Simulation summary

Within r2SCAN, rock salt vanadium(IV) carbide [Fm$\bar{3}$m, no. 225] is found to have a K$_0$ of 323 GPa.
ScAl$_3$N$_4$(010) [wurtzite (11-20)] deposited on HfO$_2$(011) (Pbca) was studied in r²SCAN+rVV10, where its W$_{sep}$ equals 2.10 J/m², its minimum atom–atom distance between film and substrate equals 1.81 Å and its interface dipole (ID) equals -0.09 eV.
Within r2SCAN, Y$_3$Au$_4$Ge$_4$ [Immm, no. 71] is found to have a reflection dip wavelength λ$_{dip}$ of 690 nm and a reflectance at the dip of 48 %.
Within r2SCAN, CaYPdAu [F$\bar{4}$3m, no. 216] is found to have a color coordinate L* of 77, a CIELAB a* of 2, a CIELAB b* of 21 and a C* of 21.
Within r2SCAN, Y8As3PS4 [R-3m] is found to have an average volume of yttrium atoms by Bader partitioning of 15.4 Å^3, an average volume of arsenic atoms by Bader partitioning of 32.0 Å^3, an average volume of phosphorus atoms by Bader partitioning of 30.5 Å^3 and an average volume of sulfur atoms by Bader partitioning of 28.5 Å^3.
Within HSE06, O on N's site in InGaN2 [Pmc21] (site 2b at 0.5 0.36 0.14) (remark: further charges may be stable) is found to have a (+/0) level relative to the valence band maximum of 1.57 eV and a donor ionization energy (+/0) of 0.01 eV.
Within r2SCAN, gadolinium oxycarbodiimide [P$\bar{3}$m1, no. 164] is found to have a m$_n$* parallel to the (001) plane of 4.5 m_0 and an electron effective mass along the c axis of 39 m_0.
RbAgCO$_3$ [Ibca, no. 73] was studied in r2SCAN, where its effective mass of electrons equals 2.00 m_0.
TaIrPd$_2$ [Amm2, no. 38] was studied in r2SCAN, where its optical dielectric constant (real part, 633 nm) equals 16 and its optical dielectric constant (imaginary part, 633 nm) equals 32.
In$_2$Te [Cmcm, no. 63] was studied in PBEsol, where its cell volume per atom equals 30.2 Å³/atom.
Within HSE06, Co5Ni3Pt2 [Amm2] (+2.25% shear strain between [010] and [001]) is found to have a net magnetization of 1.35 μB/atom.
The (10$\bar{1}$1) facet of BaRu$_2$O$_6$ [P$\bar{3}$1m, no. 162] (terminated by 2 O over Ru) was studied in r2SCAN, where its offset of occupied surface levels above the VB edge equals 0.36 eV and its average surface stress (f$_{xx}$ + f$_{yy}$)/2 (positive in tension) equals 0.1 N/m.
L12 NbZn$_3$ was studied in r2SCAN (remark: without LO-TO splitting), where its maximum zone-center phonon frequency (no LO-TO splitting) equals 249 cm-1.
Within r²SCAN+U, GaV$_3$O$_8$ [Cm, no. 8] is found to have a 11 component of the elastic stiffness tensor in Voigt notation of 304 GPa, a 12 component of the elastic stiffness tensor in Voigt notation of 132 GPa, a 13 component of the elastic stiffness tensor in Voigt notation of 87.7 GPa, a 22 component of the elastic stiffness tensor in Voigt notation of 253 GPa, a 23 component of the elastic stiffness tensor in Voigt notation of 96.1 GPa and a 33 component of the elastic stiffness tensor in Voigt notation of 190 GPa.
CaPdPtGa$_2$ [I$\bar{4}$m2, no. 119] was studied in r2SCAN, where its V$_{zz}$(Ca) equals -1.44 ×10²¹ V/m², its η of the EFG at Ca equals 0.00, its magnitude of e²qQ/h at the Ca site equals 1.42 MHz, its highest ν$_{NQR}$(Ca) equals 0.304 MHz, its V$_{zz}$(Pd) equals 1.90 ×10²¹ V/m² and its η of the EFG at Pd equals 0.00.
The (010) facet of Y$_2$NiSi$_2$ [C2/m, no. 12] (8.3 Å thick film) was studied in vdW-DF3-opt2 (remark: doubtful: it includes the strain energy of another functional's geometry), where its surface formation energy equals 1.84 J/m².
Nd$_2$BiN [P4/nmm, no. 129] was studied in r²SCAN + SOC (remark: The undoped crystal's own electrons and holes change the coefficient by 10 μV/K or more up to 10²⁰ per cm³ at 300 K, up to 10²¹ at 600 K and up to 10²¹ at 900 K, and the second set's often at heavier doping and lower temperature too. Those values, of which some even have their sign reversed, hang on the overlap, and on giving electrons and holes the same relaxation time. r2SCAN can close a real gap. In the DFT code and without spin-orbit coupling, HSE06 gives these bands no gap), where its intrinsic σ/τ at 300 K equals 26 ×10¹⁸ per Ω m s, its intrinsic σ/τ at 600 K equals 28 ×10¹⁸ per Ω m s and its intrinsic σ/τ at 900 K equals 33 ×10¹⁸ per Ω m s.
Rb2MgZnP2 [Ibam] was studied in r²SCAN+rVV10, where its effective mass of electrons equals 0.36 m_0.
Within r2SCAN, Li$_4$Ag$_3$ [I4/mmm, no. 139] is found to have a density of electronic states g(E) within roughly 0.2 eV on either side of the Fermi level of 0.293 states/eV per atom.
SrPtF6 [Fm-3m] (+4.5% biaxial strain in the (001) plane) was studied in SevenNet-0 (machine-learned potential), where its total energy per atom referenced to zero strain equals 28.04 meV/atom and its mean biaxial stress (tension positive) equals 3.579 GPa.
NbIrTiAl [F$\bar{4}$3m, no. 216] (keeping the NbIrCuAl lattice) was studied in HISS, where its lowest optical phonon frequency at Γ (imaginary shown as negative) equals 208.4 cm-1.
Within LDA, Au-site Cd in SrAuSi [P$\bar{6}$m2, no. 187] (1-in-8 replacement) is found to have a density of electronic states g(E) within roughly 0.4 eV on either side of the Fermi level of 0.534 states/eV per atom.
TlNiTeO$_6$ [P4$_2$nm, no. 102] was studied in r²SCAN+U, where its V$_{zz}$(Tl) equals -12.1 ×10²¹ V/m², its η of the EFG at Tl equals 0.23, its V$_{zz}$(Ni) equals -4.93 ×10²¹ V/m², its η of the EFG at Ni equals 0.17, its magnitude of e²qQ/h at the Ni site equals 19.3 MHz and its highest ν$_{NQR}$(Ni) equals 9.70 MHz.
Within PBEsol, MnFe$_3$Co$_4$ [Im$\bar{3}$m, no. 229] is found to have an EPC constant λ for minority-spin electrons of 0.23 and a transport EPC parameter in the minority spin channel of 0.26.
Within r²SCAN+rVV10 shifted to the HSE06 gap, Sc$_2$PuBr$_6$ [C2/m, no. 12] is found to have a refractive index at 589 nm at 48° to the c axis of 2.23, a RI at 589 nm (along b) of 1.07 and an index of refraction at 26° to the a-axis for a wavelength of 589 nm of 2.10.
Ba4(CN2)N2 [Pnma] was studied in HSE06, where its theoretical bandgap equals 2.02 eV.
nickel(II) stannate [R$\bar{3}$, no. 148] was studied in r²SCAN+U, where its frequency of the highest phonon mode equals 662 cm-1, its frequency of the highest longitudinal optical (LO) mode at the Γ point equals 645 cm-1, its phonon band center equals 361 cm-1, its Debye temperature from the first moment of the phonon density of states equals 693 K, its largest phonon band gap equals 16 cm-1 and its ZPE equals 67.2 meV/atom.
The 193Ir Mössbauer spectrum of FeGeIrO6 [P-31c] was studied in r2SCAN, where its iridium isomer shift referenced to metallic iridium equals -0.08 mm/s.
Within r2SCAN, Pb$_2$SnTiO$_6$ [R3m, no. 160] (remark: doubtful) is found to have a mean distance to the closest neighbouring atom of 2.079 Å and a shortest interatomic distance involving Pb of 2.476 Å.
LaEu$_3$Fe$_4$C$_4$ [I4mm, no. 107] was studied in HISS, where its net magnetization equals 2.13 μB/atom.
HfCoZn$_2$ [Pmmn, no. 59] was studied in r2SCAN, where its average volume of hafnium atoms by Bader partitioning equals 13.9 Å^3, its average volume of cobalt atoms by Bader partitioning equals 15.3 Å^3 and its average volume of zinc atoms by Bader partitioning equals 14.5 Å^3.
Within r2SCAN, Hg2Mo2O7 [P-1] (at 600 K) is found to have an a-axis lattice thermal conductivity of a single 100 nm grain of 1.6 W m⁻¹ K⁻¹, a b-axis lattice thermal conductivity of a single 100 nm grain of 1.2 W m⁻¹ K⁻¹ and an intragranular κ$_{lat}$ along the c axis (grain size 100 nm) of 1.5 W m⁻¹ K⁻¹.